Calculated properties

Formula & Symmetry & Functional & PBEsol specific heat at constant pressure at 300 K [J/(mol K)] \\
\hline
LiYbGa4 & P-6m2 & PBEsol, quasi-harmonic to first order, at constant pressure, with the electrons' part, if any & 147.0 \\
NiSi$_{3}$P$_{3}$ & No. 44 & PBEsol, quasi-harmonic to first order, at constant pressure, with the electrons' part, if any & 144.9 \\
barium selenate (BaSeO$_{4}$) & No. 88 & PBEsol, quasi-harmonic to first order, at constant pressure, with the electrons' part, if any & 117.0 \\
HgTl$_{3}$Bi & No. 107 & PBEsol, quasi-harmonic to first order, at constant pressure, with the electrons' part, if any & 136.0 \\
Ta$_{2}$MoB$_{2}$ & No. 127 & PBEsol, quasi-harmonic to first order, at constant pressure & 99.5 \\
Gd$_{2}$Ni$_{3}$B$_{6}$ & No. 65 & PBEsol, quasi-harmonic to first order, at constant pressure, with the electrons' part, if any & 209 \\
Cs$_{2}$Ba$_{3}$GeCl$_{4}$ & No. 71 & PBEsol, quasi-harmonic to first order, at constant pressure, with the electrons' part, if any & 260 \\
Zr$_{5}$CuSb$_{3}$ & No. 193 & PBEsol, quasi-harmonic to first order, at constant pressure, with the electrons' part, if any & 220.5 \\